monoclinic gallium oxide, vacancy on the O sublattice complexed with a C atom occupying an O lattice site by HSE06 (remark: the host may rearrange around C_O–v_O(+4)) => net magnetic moment of the defect with charge +4 0 μB
diamond cubic silicon in Fd3̄m, H in an interstitial position complexed with a Si vacancy by HSE06 (remark: another spin is within 0.1 eV) => net magnetic moment of the defect with charge -1 2 μB